Calculated properties

PBEsol run on yttrium scandium zirconium antimonide (YSc2ZrSb2) (I4mm, tetragonal) finished: density of states within about 0.4 eV of the Fermi level = 1.042 states/eV per atom